First-principles data

Ca2Au3Zn [Cm]
functional: DFT-r2SCAN
elastic tensor component C46: 2.0 GPa

Ti3CrIr2 [Cmmm]
functional: DFT-r2SCAN
bulk modulus K: 228 GPa

Y4BiMgSe4 [I4/m]
functional: r2SCAN+rVV10
crystallographic density D_x: 6.08 g/cm3
formation energy with respect to competing phases: 76 meV/atom
cohesive energy: 4.95 eV/atom
N(E_F): 0.33 per eV per atom

Sn2TeSe [Pmc21], 119Sn Mössbauer spectroscopy
functional: r2SCAN+rVV10
⟨δ⟩ relative to CaSnO3 or SnO2: 3.26 mm/s

YTiSbO6 [P312]
functional: r2SCAN, of the electrons alone, at long wavelengths
linear birefringence: 0.214
optical index n: 2.072

ScMg2Ag3 [P4/mmm]
functional: DFT-r2SCAN
lightness (L*): 82
color coordinate a*: 2
CIELAB b*: 9
metric chroma C*_ab: 10

AgGaCl3Br [P1], +1% uniaxial strain along [100]
functional: PET-OMAD-S (machine-learned potential)
lowest zone-centre optic mode frequency (negative when imaginary): 29.67 1/cm

C4H12CuN10O2 [P21/c]
functional: r2SCAN+rVV10
mean Cu Bader volume: 9.7 Å3
mean C Bader volume: 7.4 Å3
mean O Bader volume: 19.1 Å3
mean N Bader volume: 12.6 Å3
mean H Bader volume: 3.8 Å3

Y3CuSe6 [P-1], +3% uniaxial strain along [001]
functional: DFT-r2SCAN
unit cell dimension a: 4.252 Å
cell parameter along the b axis: 6.886 Å
lattice parameter c: 9.025 Å
crystallographic density D_x: 5.224 g/cm3
mean nearest-neighbour distance: 2.625 Å
d_min(Y–first shell): 2.829 Å

La2GeAt2 [R-3m]
functional: r2SCAN+rVV10
principal component of the electric field gradient at the lanthanum site: -0.25 ×10²¹ V/m²
La quadrupolar asymmetry parameter η_Q: 0.00
size of the La NMR quadrupolar coupling C_Q: 1.23 MHz
highest-frequency La NQR line: 0.263 MHz
principal component of the electric field gradient at the germanium site: 0.46 ×10²¹ V/m²
Ge quadrupolar asymmetry parameter η_Q: 0.00

amorphous Sn63Ga32Zn5 oxide
functional: r2SCAN+rVV10
remark: a learned potential made the glass
average Ga Born effective charge Z*: 3.10 e
average O Born effective charge Z*: -2.06 e
average Sn Born effective charge Z*: 4.10 e
average Zn Born effective charge Z*: 2.28 e

Hf2Ga on CdTe(110)
functional: r2SCAN with HSE06 band edges
remark: this method failed its lab check
n-type barrier height: -0.22 eV
p-type barrier height: 1.46 eV

PbRu2S6 [P-31m], at 4 GPa
functional: DFT-HSE06
volume: 17.7 Å³ per atom

C6H5ClIN [P212121]
functional: r2SCAN+rVV10
mean C Bader volume: 10.5 Å3
mean H Bader volume: 5.5 Å3
mean N Bader volume: 15.8 Å3
mean I Bader volume: 42.6 Å3
mean Cl Bader volume: 31.9 Å3

CoIrP(111) surface [F-43m], Ir termination above P and, on the other side, Co termination above P
functional: DFT-r2SCAN
mean surface excess energy per unit area: 2.03 J m⁻²
mean direction-averaged surface stress (tensile positive): 2.0 N/m

Zn3BeSe4 [P-43m]
functional: DFT-r2SCAN
bulk modulus K: 68 GPa

Li4Cd2Sn [R-3m]
functional: DFT-r2SCAN
mean Li Bader volume: 4.0 Å3
mean Cd Bader volume: 31.4 Å3
mean Sn Bader volume: 50.5 Å3

TlTa6Se8 [P-6]
functional: DFT-r2SCAN
bulk modulus K: 90 GPa

Y2ZnAs2Se [P63mc]
functional: r2SCAN+rVV10
ΔH_f: -1.48 eV/atom

LaPdPtIn [P-3m1]
functional: DFT-r2SCAN
shortest Pd–In bond length: 2.77 Å
shortest Pt–In bond length: 2.80 Å
shortest La–Pt bond length: 3.07 Å

AgHg2AlSe4 [I-42m]
functional: r2SCAN+rVV10
volume: 26.6 Å³ per atom

InCr2Te4 [Fd-3m]
functional: r2SCAN+rVV10
volume: 28.9 Å³ per atom

BeCN2 [I-4m2], vacancy on the N sublattice
functional: r2SCAN with HSE06 band edges
ε(+1/0) − E_v: 3.39 eV
E_c − ε(+1/0): 1.62 eV
ε(0/−2) − E_v: 3.74 eV
E_c − ε(0/−2): 1.26 eV
ε(−2/−3) − E_v: 4.83 eV
E_c − ε(−2/−3): 0.17 eV

cubic AuZn(100) on top of orthorhombic GeAsSe(001)
functional: r2SCAN+rVV10 with HSE06 band edges
remark: this method failed a lab check: a barrier's change between two metals on one substrate
n-type barrier height: 0.752 eV
p-type barrier height: 1.53 eV

Mn2Si [P63/mmc]
functional: DFT-r2SCAN
crystallographic density D_x: 6.05 g/cm3
formation energy with respect to competing phases: 90 meV/atom
cohesive energy: 3.97 eV/atom
N(E_F): 0.34 per eV per atom
lab value: Mn2Si (phase not stated): density = 6.2 g/cm³ (288 K)

Al4As2PSb [I-4], on the lattice of Ga4As2PSb
functional: DFT-PBEsol
lowest zone-centre optic mode frequency (negative when imaginary): 85.63 1/cm

NbZr3 [Pmm2]
functional: DFT-PBEsol
electron-phonon resistivity at 300 K: 48.6 μΩ cm

FeRuO4 [Imm2]
functional: DFT-r2SCAN
remark: doubtful: the cell isn't fully relaxed
N(E) within ~0.4 eV of E_F: 0.336 states/eV per atom
degree of spin polarisation around E_F: 3.22 %
largest single-site spin moment (m_max): 3.720 Bohr magnetons

OsAsTe [P21/c]
functional: DFT-r2SCAN
principal component of the electric field gradient at the arsenic site: 18.2 ×10²¹ V/m²
As quadrupolar asymmetry parameter η_Q: 0.99
size of the As NMR quadrupolar coupling C_Q: 137 MHz
highest-frequency As NQR line: 78.6 MHz
principal component of the electric field gradient at the tellurium site: 11.4 ×10²¹ V/m²
Te quadrupolar asymmetry parameter η_Q: 0.40

Y6CuBi2 [P-62m]
functional: r2SCAN+rVV10
d ln μ/d ln V of the magnetic moment μ: 0.48
inverse volume compressibility: 60.2 GPa

YBi2O4I [P4/mmm], at 600 K
functional: DFT-r2SCAN
κ-weighted median phonon group velocity for transport along the most conductive direction: 1.7 km/s
median phonon lifetime (heat-carrying modes, κ_max direction): 4.1 ps

C10H14CuO4 [P21/c]
functional: r2SCAN+rVV10
shortest H–C bond length: 1.08 Å
shortest C–O bond length: 1.27 Å
shortest Cu–O bond length: 1.92 Å